Simulation summary

At the PET-OMat-S (machine-learned potential) level, Li12Sc4SO11 [Amm2, No. 38] shows a volume of the unit cell (Z = 2) of 677.0 Å³. At the r2SCAN level, TbRu2Si2 [I4/mmm, No. 139] shows a volume of the unit cell (Z = 2) of 165.7 Å³. According to r2SCAN, GdRuO4 [Pca21] has a unit cell volume of 292.8 Å³ and a number of atoms in the cell of 24. At the WC level, TiCu2Al [P4mm, No. 99] shows a unit cell volume of 54.07 Å³ and a number of formula units Z of 1. At the r2SCAN level, Na4WO5 [P2_1/c, No. 14] shows a unit cell volume (Z = 4) of 470.0 Å³ and a volume per atom of 11.75 Å³. At the r2SCAN level, ErPdGe [Imm2, No. 44] shows a unit cell volume of 680.8 Å³ and a number of formula units Z of 12. At the r2SCAN+U+rVV10 level, Cu2CoCl5 [Cm, No. 8] shows a unit-cell volume of 346.1 Å³ and a number of formula units Z of 2. At the r2SCAN level, AgCu2PS4 [I-42m] shows a conventional cell volume of 294.7 Å³ and a number of atoms in the cell of 16.